Computed values

Q: What does DFT (r2SCAN) give for orthorhombic Sr3La3Ge4 (space group Amm2, #38)?
A: The M_tot per f.u. is 0.00 Bohr magnetons.

Q: What does DFT (r2SCAN) give for UCu4Si2 (space group Cmmm)?
A: The M_tot per f.u. is 0.00 Bohr magnetons.

Q: What does DFT (r2SCAN) give for triclinic Ba8Bi6O21 (space group P-1, #2)?
A: The M_tot per f.u. is 0.00 Bohr magnetons.

Q: What does DFT (LDA) give for ThCoGa3 (space group I4mm)?
A: The M_tot per f.u. is 0.00 Bohr magnetons.

Q: What does DFT (r2SCAN) give for tetragonal CaPt2In7 (space group I4/mmm, #139)?
A: The M_tot per f.u. is 0.00 Bohr magnetons.

Q: What does optB86b-vdW give for monoclinic Si2H2BrCl (space group Pm, #6)?
A: The M_tot per f.u. is 0.00 Bohr magnetons.

Task: estimate the DFT (LDA) result for FeAu2In2 (space group P-3m1) (remark: another spin order may be lower).
Answer: M_tot per f.u. 3.07 Bohr magnetons

Task: estimate the DFT (r2SCAN) result for tetragonal Ni4Al (space group P4/mmm, #123).
Answer: M_tot per f.u. 1.71 Bohr magnetons

Q: What does r²SCAN+rVV10 give for triclinic NbOCl2F (space group P-1, #2)?
A: The M_tot per f.u. is 0.00 Bohr magnetons.

Task: estimate the DFT (r2SCAN) result for orthorhombic Tl2Be3S4 (space group C222, #21).
Answer: M_tot per f.u. 0.00 Bohr magnetons

Q: What does DFT (r2SCAN) give for hexagonal Zr2AlB2 (space group P-6m2, #187)?
A: The M_tot per f.u. is 0.00 Bohr magnetons.

Task: estimate the DFT (r2SCAN) result for tetragonal Mo3Sb (space group P4/nmm, #129).
Answer: M_tot per f.u. 0.00 Bohr magnetons

Q: What does hybrid DFT (HSE06) give for rhombohedral SrZrP2 (space group R-3m, #166)?
A: The M_tot per f.u. is 0.00 Bohr magnetons.

Q: What does DFT (r2SCAN) give for orthorhombic La2NiSi (space group Amm2, #38)?
A: The M_tot per f.u. is 0.00 Bohr magnetons.

Task: estimate the hybrid DFT (HSE06) result for cubic CoMg (space group Pm-3m, #221) (remark: another spin order may be lower).
Answer: M_tot per f.u. 1.89 Bohr magnetons

Q: What does DFT (r2SCAN) give for tetragonal VAu3 (space group P4/nmm, #129)?
A: The M_tot per f.u. is 0.00 Bohr magnetons.

Q: What does PBEsol+SOC give for monoclinic GdI3O9 (space group P21/c, #14)?
A: The M_tot per f.u. is 6.96 Bohr magnetons.

Q: What does DFT-PBE give for LiMoF6 (space group Fm-3m)?
A: The M_tot per f.u. is 1.00 Bohr magnetons.

Task: estimate the hybrid DFT (HSE06) result for tetragonal U2BiN2 (space group I4/mmm, #139).
Answer: M_tot per f.u. 3.50 Bohr magnetons

Task: estimate the DFT (r2SCAN) result for tetragonal diiron boride (space group I4/mcm, #140).
Answer: M_tot per f.u. 4.7 Bohr magnetons

Task: estimate the r²SCAN0 result for trigonal lithium hexafluoroaluminate (space group P-3c1, #165).
Answer: M_tot per f.u. 0.00 Bohr magnetons

Task: estimate the DFT (r2SCAN) result for CePtSn (space group P-62m).
Answer: M_tot per f.u. 1.06 Bohr magnetons

Task: estimate the vdW-DF3-opt2 result for half-Heusler MnPtSn (space group F-43m, #216).
Answer: M_tot per f.u. 3.59 Bohr magnetons

Q: What does DFT-PBEsol give for trigonal Ni2PCl (space group P3m1, #156)?
A: The M_tot per f.u. is 0.42 Bohr magnetons.

Task: estimate the DFT (r2SCAN) result for Fe4Pt4Ni (space group I4/mmm).
Answer: M_tot per f.u. 14.59 Bohr magnetons

Q: What does rMS-RPBEl give for post-perovskite Fe2O3 (space group Cmcm) (remark: other calculations of this phase find no net moment)?
A: The M_tot per f.u. is 9.58 Bohr magnetons.

Task: estimate the DFT-PBEsol result for orthorhombic FeNi3B2 (space group Fmm2, #42) (remark: not the ground state).
Answer: M_tot per f.u. 1.79 Bohr magnetons

Q: What does DFT (r2SCAN) give for monoclinic lanthanum yttrium oxide (space group P21/m, #11)?
A: The M_tot per f.u. is 0.00 Bohr magnetons.

Q: What does DFT (r2SCAN) give for NaPbF3 (space group Cmcm)?
A: The M_tot per f.u. is 0.00 Bohr magnetons.

Task: estimate the DFT (r2SCAN) result for tetragonal SnSiSe4 (space group I-4, #82).
Answer: M_tot per f.u. 0.00 Bohr magnetons

Q: What does DFT (r2SCAN) give for tetragonal Ba2Zr5O9 (space group P4/mmm, #123)?
A: The M_tot per f.u. is 0.00 Bohr magnetons.

Q: What does r²SCAN+rVV10 give for trigonal NaPbLaCl6 (space group P3, #143)?
A: The M_tot per f.u. is 0.00 Bohr magnetons.